Simulation summary

cubic Cs2KRuC6N6 (space group Fm-3m, no. 225)
functional: r²SCAN
cell volume V: 1645 Å³
number of formula units Z: 4
volume per atom: 25.71 Å³

hexagonal Nb6CuP2 (space group P-62m, no. 189)
functional: GGA-PBEsol
cell volume V (Z = 1): 140.8 Å³

WC-type VN
functional: AM05
cell volume V: 16.64 Å³
number of atoms in the cell: 2
volume per atom: 8.319 Å³

trigonal HgAu2ZnGa (space group P3m1, no. 156)
functional: BEEF-vdW
cell volume V: 109.0 Å³
number of atoms in the cell: 5
volume per atom: 21.80 Å³

trigonal V2MoSe2Te4 (space group P3m1, no. 156)
functional: r²SCAN+rVV10
cell volume V: 224.0 Å³
number of atoms in the cell: 9
volume per atom: 24.89 Å³

monoclinic VW2Si4Ge2 (space group Cm, no. 8)
functional: MACE-MPA-0 (machine-learned potential)
cell volume V (18 atoms): 249.4 Å³
volume per atom: 13.86 Å³

rhombohedral Ca2MgMoO6 (space group R3, no. 146)
functional: r²SCAN
cell volume V (hexagonal axes, 30 atoms): 348.3 Å³
volume per atom: 11.61 Å³

Ta3Zn (space group Pm-3n)
functional: GGA-PBEsol
cell volume V (Z = 2): 133.8 Å³
volume per atom: 16.73 Å³

monoclinic La6P5 (space group C2/m, no. 12)
functional: r²SCAN
cell volume V: 658.9 Å³
number of atoms in the cell: 22

Zn3HgSSeTe2 (space group Cm)
functional: AM05
cell volume V (16 atoms): 415.2 Å³
volume per atom: 25.95 Å³

tetragonal Na2CdSnTe4 (space group I-42m, no. 121)
functional: PET-OMAD-S (machine-learned potential)
cell volume V (Z = 2): 474.6 Å³

type-II clathrate Na3Si17
functional: r²SCANh
cell volume V: 3166 Å³
number of atoms in the cell: 160

cubic NbNiGa (space group F-43m, no. 216)
functional: SevenNet-l3i5 (machine-learned potential)
cell volume V (12 atoms): 189.5 Å³
volume per atom: 15.79 Å³

HfO2 (space group P42/nmc)
functional: GGA-PBEsol
remark: doubtful
cell volume V (6 atoms): 65.54 Å³

orthorhombic RbCuZnSe2 (space group Cmme, no. 67)
functional: GGA-PBEsol
cell volume V (Z = 4): 499.8 Å³

KTlHgSnTe4 (space group I222)
functional: LDA
cell volume V (Z = 2): 483.1 Å³
volume per atom: 30.19 Å³

Ba (space group Im-3m)
functional: PBEsol+D3(BJ)
cell volume V (2 atoms): 106.4 Å³

ilmenite-type MgSiO3
functional: rigid-ion Morse (force field)
cell volume V (hexagonal axes): 277.7 Å³
number of formula units Z: 6

rhombohedral Zn2SSe (space group R3m, no. 160)
functional: BEEF-vdW
cell volume V (hexagonal axes): 267.0 Å³
number of formula units Z: 3

trigonal CoZr4N4 (space group P3m1, no. 156)
functional: r²SCAN
cell volume V (9 atoms): 112.3 Å³

orthorhombic BaTiS3 (space group Cmc21, no. 36)
functional: r²SCAN
cell volume V (20 atoms): 468.0 Å³
volume per atom: 23.40 Å³

orthorhombic CsRbVO3 (space group Cmce, no. 64)
functional: PBE+U
cell volume V: 1066 Å³
number of formula units Z: 8

tetragonal RbYTe5 (space group P4bm, no. 100)
functional: r²SCAN+rVV10
cell volume V (Z = 2): 485.5 Å³
volume per atom: 34.68 Å³

monoclinic Co2Ge3O8 (space group C2/m, no. 12)
functional: r²SCAN+U
cell volume V: 272.0 Å³
number of formula units Z: 2

trigonal VSnS3Se (space group P3m1, no. 156)
functional: rVV10
cell volume V: 130.6 Å³
number of atoms in the cell: 6
volume per atom: 21.76 Å³

KB3S5 (space group P1)
functional: r²SCAN
cell volume V: 187.8 Å³
number of formula units Z: 1

monoclinic CaLaMgTaO6 (space group Pc, no. 7)
functional: r²SCAN
cell volume V (Z = 2): 246.6 Å³

monoclinic SmBiMoO5 (space group C2/m, no. 12)
functional: r²SCAN+rVV10
cell volume V: 452.5 Å³
number of formula units Z: 4
volume per atom: 14.14 Å³

tetragonal SrZn2GeSi (space group I4mm, no. 107)
functional: r²SCAN
cell volume V: 196.0 Å³
number of formula units Z: 2
volume per atom: 19.60 Å³

trigonal CaScCu2Pb2 (space group P-3m1, no. 164)
functional: r²SCAN
cell volume V (6 atoms): 133.0 Å³
volume per atom: 22.16 Å³

hexagonal WP (space group P-6m2, no. 187)
functional: r²SCAN
cell volume V: 28.95 Å³
number of formula units Z: 1
volume per atom: 14.48 Å³

cubic TiV (space group Pm-3m, no. 221)
functional: PET-MAD-S 1.6 (machine-learned potential)
cell volume V (Z = 1): 30.37 Å³